Calculations on Cs2UTe3O12 [R-3m] with r²SCAN yield an energy above the ground-state hull of 9 meV atom⁻¹, a cohesive energy E$_c$ of 4.44 eV/atom, a N(E$_F$) of 0.09 per eV per atom, a bare Sommerfeld coefficient of 3.8 mJ/(mol K²), a ρ$_{calc}$ of 6.02 g/cm³ and a ΔE$_f$ with SOC of -1.785 eV/atom.

Calculations on tetragonal CuAu$_2$Zn [I4/mmm, #139] with r²SCAN yield an energy above the ground-state hull of 0.0 meV atom⁻¹, a cohesive energy E$_c$ of 3.21 eV/atom, a N(E$_F$) of 0.26 per eV per atom, a bare Sommerfeld coefficient of 2.48 mJ/(mol K²), a ρ$_{calc}$ of 14.46 g/cm³ and a ΔE$_f$ with SOC of -0.160 eV/atom.

Calculations on trigonal LaScNi$_2$P$_2$ [P$\bar{3}$m1, #164] with r²SCAN yield an energy above the ground-state hull of 22 meV atom⁻¹, a cohesive energy E$_c$ of 5.26 eV/atom, a N(E$_F$) of 0.34 per eV per atom, a bare Sommerfeld coefficient of 4.80 mJ/(mol K²) and a ρ$_{calc}$ of 6.01 g/cm³.

Calculations on Y2ZrTe4 [C2/m] with r2SCAN+rVV10 yield an energy above the ground-state hull of 80 meV atom⁻¹, a cohesive energy E$_c$ of 4.96 eV/atom, a N(E$_F$) of 0.18 per eV per atom, a bare Sommerfeld coefficient of 3.01 mJ/(mol K²), a ρ$_{calc}$ of 5.95 g/cm³ and a ΔE$_f$ with SOC of -1.422 eV/atom.

With r²SCAN, we obtain for Ca2AuGa4Al3 [P-4m2] an energy above the ground-state hull of 87 meV atom⁻¹, a cohesive energy E$_c$ of 3.40 eV/atom, a N(E$_F$) of 0.22 per eV per atom, a bare Sommerfeld coefficient of 5.1 mJ/(mol K²), a ρ$_{calc}$ of 5.31 g/cm³ and a ΔE$_f$ with SOC of -0.435 eV/atom.

With r²SCAN, we obtain for NiV2Se4 [C2/m] an energy above the ground-state hull of 15 meV atom⁻¹, a N(E$_F$) of 0.08 per eV per atom, a bare Sommerfeld coefficient of 1.33 mJ/(mol K²) and a ρ$_{calc}$ of 6.02 g/cm³.

Calculations on tetragonal FrRbAg$_2$F$_5$ [P4/mmm, #123] with r²SCAN yield an energy above the ground-state hull of 4 meV atom⁻¹, a N(E$_F$) of 0.22 per eV per atom, a bare Sommerfeld coefficient of 4.59 mJ/(mol K²), a ρ$_{calc}$ of 6.09 g/cm³ and a ΔE$_f$ with SOC of -2.039 eV/atom.

Calculations on orthorhombic La$_3$CoSn$_2$ [Pnma, #62] with r²SCAN yield an energy above the ground-state hull of 81 meV atom⁻¹, a cohesive energy E$_c$ of 4.49 eV/atom, a N(E$_F$) of 0.51 per eV per atom, a bare Sommerfeld coefficient of 7.26 mJ/(mol K²), a ρ$_{calc}$ of 6.56 g/cm³ and a ΔE$_f$ with SOC of -0.656 eV/atom.